Mn7Y8LaO24 (space group P-1, triclinic) | r2SCAN+U | net moment per formula unit: 28.0 μB
V4Li2O11 (space group C2/m, monoclinic) | r2SCAN+rVV10 | net moment per formula unit: 0.00 μB
Be5Cu12CaGe6Se24 (space group C2, monoclinic) | HSE06 | net moment per formula unit: 0.00 μB
Y3ZrRh4 (space group P4/mmm) | r²SCAN | net moment per formula unit: 0.00 μB